{"formula": "CdHgSeTe", "sg": "P3m1, no. 156", "xc": "Stillinger-Weber (force field)", "volume of the conventional unit cell [Å³]": 123.6, "number of formula units Z": 1}
{"formula": "Mn2CoNi", "sg": "Pmmm, no. 47", "xc": "PBE", "unit cell volume [Å³]": 44.81, "number of atoms in the cell": 4}